trigonal MnFeGe (P$\bar{3}$m1), temperature: 300 K / r2SCAN (remark: metallic, and in good metals electrons carry most of the heat; the lattice part leaves out scattering by electrons, so may be too high) / lattice component of thermal conductivity (κ$_{l}$) 3.7 W/m-K / lattice thermal conductivity κ$_{l}$ in the absence of isotopic disorder 3.7 W/m-K / κ$_{L}$ at 100 nm grain size 3.1 W/m-K / thermal diffusivity of the lattice 1.3 mm²/s / isochoric volumetric heat capacity 2.94 MJ/(m³ K) / heat-capacity-weighted anharmonic linewidth (% of frequency) 3.6
orthorhombic MgSO$_{4}$ (Pnma), temperature: 300 K / r2SCAN / lattice thermal conductivity along the a axis 5.0 W/m-K / lattice thermal conductivity along the b axis 6.1 W/m-K / lattice thermal conductivity along the c axis 6.1 W/m-K
orthorhombic CaPtO$_{3}$ (Cmcm), temperature: 300 K / r2SCAN / lattice component of thermal conductivity (κ$_{l}$) 27 W/m-K / lattice thermal conductivity κ$_{l}$ in the absence of isotopic disorder 27 W/m-K / κ$_{L}$ at 100 nm grain size 16 W/m-K / thermal diffusivity of the lattice 9.8 mm²/s / isochoric volumetric heat capacity 2.74 MJ/(m³ K) / heat-capacity-weighted anharmonic linewidth (% of frequency) 0.72
calcite-type CrBO$_{3}$, temperature: 300 K / r2SCAN+U / lattice component of thermal conductivity (κ$_{l}$) 49 W/m-K / lattice thermal conductivity κ$_{l}$ in the absence of isotopic disorder 51 W/m-K / κ$_{L}$ at 100 nm grain size 26 W/m-K / thermal diffusivity of the lattice 18 mm²/s / isochoric volumetric heat capacity 2.81 MJ/(m³ K) / heat-capacity-weighted anharmonic linewidth (% of frequency) 0.53
Chevrel-phase Mo$_{3}$Te$_{4}$, temperature: 600 K / r2SCAN (remark: metallic, and in good metals electrons carry most of the heat; the lattice part leaves out scattering by electrons, so may be too high) / lattice thermal conductivity along the a axis 2.4 W/m-K / lattice thermal conductivity along the b axis 2.4 W/m-K / lattice thermal conductivity along the c axis 2.3 W/m-K
pyrochlore Gd$_{2}$Ge$_{2}$O$_{7}$, temperature: 600 K / r2SCAN / lattice component of thermal conductivity (κ$_{l}$) 3.1 W/m-K / lattice thermal conductivity κ$_{l}$ in the absence of isotopic disorder 3.2 W/m-K / κ$_{L}$ at 100 nm grain size 2.6 W/m-K / thermal diffusivity of the lattice 0.94 mm²/s / isochoric volumetric heat capacity 3.36 MJ/(m³ K) / heat-capacity-weighted anharmonic linewidth (% of frequency) 5.1
monoclinic YVF$_{7}$ (P2$_{1}$/c), temperature: 300 K / r2SCAN+U / lattice component of thermal conductivity (κ$_{l}$) 2.2 W/m-K / lattice thermal conductivity κ$_{l}$ in the absence of isotopic disorder 2.2 W/m-K / κ$_{L}$ at 100 nm grain size 1.9 W/m-K / thermal diffusivity of the lattice 0.87 mm²/s / isochoric volumetric heat capacity 2.53 MJ/(m³ K) / heat-capacity-weighted anharmonic linewidth (% of frequency) 3.7
Bi2W3O10(TeO3)2 (C2/c), at 300 K / r2SCAN / lattice component of thermal conductivity (κ$_{l}$) 1.2 W/m-K / lattice thermal conductivity κ$_{l}$ in the absence of isotopic disorder 1.2 W/m-K / κ$_{L}$ at 100 nm grain size 1.1 W/m-K / thermal diffusivity of the lattice 0.52 mm²/s / isochoric volumetric heat capacity 2.28 MJ/(m³ K) / heat-capacity-weighted anharmonic linewidth (% of frequency) 3.1
monoclinic Cu$_{2}$ZnSiTeS$_{3}$ (Cm), temperature: 600 K / r2SCAN / lattice component of thermal conductivity (κ$_{l}$) 2.6 W/m-K / lattice thermal conductivity κ$_{l}$ in the absence of isotopic disorder 2.6 W/m-K / κ$_{L}$ at 100 nm grain size 1.5 W/m-K / thermal diffusivity of the lattice 1.3 mm²/s / isochoric volumetric heat capacity 2.03 MJ/(m³ K) / heat-capacity-weighted anharmonic linewidth (% of frequency) 6.9
O3-NaCrO2 (R-3m), at 600 K / r2SCAN+U / lattice thermal conductivity along the a axis 14 W/m-K / lattice thermal conductivity along the b axis 14 W/m-K / lattice thermal conductivity along the c axis 5.0 W/m-K
GaGeAsSe (P3m1), at 300 K / r2SCAN+rVV10 / lattice thermal conductivity along the a axis 26 W/m-K / lattice thermal conductivity along the b axis 26 W/m-K / lattice thermal conductivity along the c axis 2.2 W/m-K
orthorhombic Mn$_{3}$B$_{4}$ (Immm), temperature: 600 K / r2SCAN (remark: metallic, and in good metals electrons carry most of the heat; by PBEsol, their part is 22 W/(m K) at 300 K; the lattice part leaves out scattering by electrons, so may be too high) / lattice thermal conductivity along the a axis 29 W/m-K / lattice thermal conductivity along the b axis 23 W/m-K / lattice thermal conductivity along the c axis 20 W/m-K
orthorhombic SrSiO$_{3}$ (Pna2$_{1}$), temperature: 300 K / r2SCAN / lattice component of thermal conductivity (κ$_{l}$) 3.8 W/m-K / lattice thermal conductivity κ$_{l}$ in the absence of isotopic disorder 3.8 W/m-K / κ$_{L}$ at 100 nm grain size 2.7 W/m-K / thermal diffusivity of the lattice 2.3 mm²/s / isochoric volumetric heat capacity 1.69 MJ/(m³ K) / heat-capacity-weighted anharmonic linewidth (% of frequency) 2.5
hexagonal Cs$_{3}$Al$_{2}$F$_{9}$ (P6$_{3}$/mmc), temperature: 300 K / r2SCAN / lattice component of thermal conductivity (κ$_{l}$) 0.89 W/m-K / lattice thermal conductivity κ$_{l}$ in the absence of isotopic disorder 0.89 W/m-K / κ$_{L}$ at 100 nm grain size 0.78 W/m-K / thermal diffusivity of the lattice 0.45 mm²/s / isochoric volumetric heat capacity 1.97 MJ/(m³ K) / heat-capacity-weighted anharmonic linewidth (% of frequency) 6.1
NaGeTaO5 (C2/c), at 300 K / r2SCAN / lattice thermal conductivity along the a axis 2.2 W/m-K / lattice thermal conductivity along the b axis 1.9 W/m-K / lattice thermal conductivity along the c axis 3.3 W/m-K
Hf2FePtSb2 (I-42d), at 300 K / r2SCAN / lattice thermal conductivity along the a axis 10 W/m-K / lattice thermal conductivity along the b axis 10 W/m-K / lattice thermal conductivity along the c axis 9.0 W/m-K
trigonal LaSnSbO6 (P312, no. 149), at T = 300 K / r2SCAN / lattice thermal conductivity along the a axis 9.4 W/m-K / lattice thermal conductivity along the b axis 9.4 W/m-K / lattice thermal conductivity along the c axis 6.4 W/m-K
rhombohedral CaGeF$_{6}$ (R$\bar{3}$), temperature: 300 K / r2SCAN / lattice component of thermal conductivity (κ$_{l}$) 1.9 W/m-K / lattice thermal conductivity κ$_{l}$ in the absence of isotopic disorder 1.9 W/m-K / κ$_{L}$ at 100 nm grain size 1.6 W/m-K / thermal diffusivity of the lattice 0.80 mm²/s / isochoric volumetric heat capacity 2.34 MJ/(m³ K) / heat-capacity-weighted anharmonic linewidth (% of frequency) 6.1
triclinic Na$_{4}$GeO$_{4}$ (P$\bar{1}$), temperature: 600 K / r2SCAN / lattice component of thermal conductivity (κ$_{l}$) 2.0 W/m-K / lattice thermal conductivity κ$_{l}$ in the absence of isotopic disorder 2.0 W/m-K / κ$_{L}$ at 100 nm grain size 1.8 W/m-K / thermal diffusivity of the lattice 0.68 mm²/s / isochoric volumetric heat capacity 2.91 MJ/(m³ K) / heat-capacity-weighted anharmonic linewidth (% of frequency) 7.0
tetragonal Ba$_{2}$CaCr$_{2}$O$_{6}$ (I4/mmm), temperature: 300 K / r2SCAN+U / lattice thermal conductivity along the a axis 7.6 W/m-K / lattice thermal conductivity along the b axis 7.6 W/m-K / lattice thermal conductivity along the c axis 3.0 W/m-K
rhombohedral NiSnO$_{3}$ (R$\bar{3}$), temperature: 600 K / r2SCAN+U / lattice component of thermal conductivity (κ$_{l}$) 6.3 W/m-K / lattice thermal conductivity κ$_{l}$ in the absence of isotopic disorder 6.3 W/m-K / κ$_{L}$ at 100 nm grain size 4.1 W/m-K / thermal diffusivity of the lattice 1.8 mm²/s / isochoric volumetric heat capacity 3.45 MJ/(m³ K) / heat-capacity-weighted anharmonic linewidth (% of frequency) 3.2
trigonal BaRu$_{2}$O$_{6}$ (P$\bar{3}$1m), temperature: 300 K / r2SCAN / lattice component of thermal conductivity (κ$_{l}$) 6.2 W/m-K / lattice thermal conductivity κ$_{l}$ in the absence of isotopic disorder 6.3 W/m-K / κ$_{L}$ at 100 nm grain size 5.0 W/m-K / thermal diffusivity of the lattice 2.9 mm²/s / isochoric volumetric heat capacity 2.13 MJ/(m³ K) / heat-capacity-weighted anharmonic linewidth (% of frequency) 1.3
trigonal Ca$_{4}$Bi$_{2}$O$_{9}$ (P$\bar{3}$c1), temperature: 300 K / r2SCAN / lattice component of thermal conductivity (κ$_{l}$) 5.8 W/m-K / lattice thermal conductivity κ$_{l}$ in the absence of isotopic disorder 5.8 W/m-K / κ$_{L}$ at 100 nm grain size 3.3 W/m-K / thermal diffusivity of the lattice 2.5 mm²/s / isochoric volumetric heat capacity 2.33 MJ/(m³ K) / heat-capacity-weighted anharmonic linewidth (% of frequency) 1.8
monoclinic CsVS$_{2}$ (C2/c), temperature: 300 K / r2SCAN+rVV10 / lattice thermal conductivity along the a axis 1.6 W/m-K / lattice thermal conductivity along the b axis 0.76 W/m-K / lattice thermal conductivity along the c axis 5.0 W/m-K
Na2BeB2O5 (C2/c), at 600 K / r2SCAN / lattice thermal conductivity along the a axis 2.1 W/m-K / lattice thermal conductivity along the b axis 2.0 W/m-K / lattice thermal conductivity along the c axis 1.4 W/m-K
Ba2P2O7 (Pnma), at 300 K / r2SCAN / lattice component of thermal conductivity (κ$_{l}$) 1.4 W/m-K / lattice thermal conductivity κ$_{l}$ in the absence of isotopic disorder 1.4 W/m-K / κ$_{L}$ at 100 nm grain size 1.1 W/m-K / thermal diffusivity of the lattice 0.80 mm²/s / isochoric volumetric heat capacity 1.73 MJ/(m³ K) / heat-capacity-weighted anharmonic linewidth (% of frequency) 3.1
monoclinic Na$_{2}$Si$_{2}$O$_{5}$ (P2$_{1}$/c), temperature: 600 K / r2SCAN / lattice thermal conductivity along the a axis 2.7 W/m-K / lattice thermal conductivity along the b axis 3.0 W/m-K / lattice thermal conductivity along the c axis 1.4 W/m-K
Cs4CuAgAs2 (C2/m), at 300 K / r2SCAN+rVV10 / lattice thermal conductivity along the a axis 0.67 W/m-K / lattice thermal conductivity along the b axis 0.68 W/m-K / lattice thermal conductivity along the c axis 0.75 W/m-K
trigonal AgSbTeO$_{6}$ (P$\bar{3}$1c), temperature: 300 K / r2SCAN / lattice thermal conductivity along the a axis 5.6 W/m-K / lattice thermal conductivity along the b axis 5.6 W/m-K / lattice thermal conductivity along the c axis 1.1 W/m-K
hexagonal NaNbSe$_{2}$ (P6$_{3}$/mmc), temperature: 300 K / r2SCAN / lattice thermal conductivity along the a axis 12 W/m-K / lattice thermal conductivity along the b axis 12 W/m-K / lattice thermal conductivity along the c axis 3.9 W/m-K
monoclinic AlSe (C2/m), temperature: 300 K / r2SCAN+rVV10 / lattice thermal conductivity along the a axis 2.2 W/m-K / lattice thermal conductivity along the b axis 15 W/m-K / lattice thermal conductivity along the c axis 2.9 W/m-K
rhombohedral HgInAsSe (R3m), temperature: 300 K / r2SCAN+rVV10 / lattice thermal conductivity along the a axis 1.8 W/m-K / lattice thermal conductivity along the b axis 1.8 W/m-K / lattice thermal conductivity along the c axis 1.0 W/m-K